First-principles data

Cu2HgIn2S5 (Cm, monoclinic); Boltzmann equation in the hybrid HSE06; fraction of the lattice thermal conductivity due to wave-like tunneling at 300 K with the HSE06 hybrid functional 6.06 %; HSE06 Boltzmann-transport lattice thermal conductivity anisotropy (highest/lowest direction) at 300 K 1.48; LTC in the most thermally resistive direction at 300 K from the phonon Boltzmann equation at the HSE06 level 1.58 W/mK; mean relative phonon linewidth at 300 K (HSE06) 3.6 %; mean phonon thermal conductivity at 300 K from Boltzmann transport with the HSE06 hybrid functional 1.87 W/mK